Cd3ZnTe2Se2 (Pmn21) / r2SCAN+rVV10 / total spin moment 0.00 μB/formula unit
orthorhombic CuCaO<sub>2</sub> (Cmmm, no. 65) / r2SCAN meta-GGA / total spin moment 0.00 μB/formula unit
Laves phase Bi<sub>2</sub>K / r2SCAN meta-GGA / total spin moment 0.00 μB/formula unit
tetragonal Ga<sub>2</sub>Co<sub>3</sub> (P4/mmm, no. 123) / optPBE-vdW (remark: doubtful) / total spin moment 2.14 μB/formula unit